Simulation summary

* orthorhombic Fe8GaGe2 (space group Immm): r²SCAN Fe 3d partial density of states at the Fermi level per eV per Fe atom 0.51, Ga 4s partial density of states at the Fermi level per eV per Ga atom 0.035, Ga 4p partial density of states at the Fermi level per eV per Ga atom 0.28, Ge 4s partial density of states at the Fermi level per eV per Ge atom 0.037, Ge 4p partial density of states at the Fermi level per eV per Ge atom 0.31